Computed values

GeP2S6 [R3] by r2SCAN+rVV10 -> calculated electronic band gap of a single layer 1.36 eV
LiCrP2Se6 [C2] by hybrid DFT (HSE06) -> calculated electronic band gap of a single layer 2.38 eV